Simulation summary

r²SCAN+U shifted to the HSE06 gap run on AlW2MoO8 (P2/c) finished: computed onset energy in excess of the band gap Eg = 0.07 eV, direct-transition absorption onset at α = 10 × 10⁴ cm⁻¹ = 2.06 eV, absorption coefficient at 589 nm from direct transitions = 9.2 per μm, theoretical maximum power conversion efficiency of a 0.5 μm thick solar cell from direct absorption = 28.9 %
r²SCAN+rVV10 shifted to the HSE06 gap run on Cs3MnZr7Cl20 (R-3c) finished: computed onset energy in excess of the band gap Eg = 0.64 eV, direct-transition absorption onset at α = 10 × 10⁴ cm⁻¹ = 3.39 eV, absorption coefficient at 589 nm from direct transitions = 0.22 per μm, theoretical maximum power conversion efficiency of a 0.5 μm thick solar cell from direct absorption = 9.4 %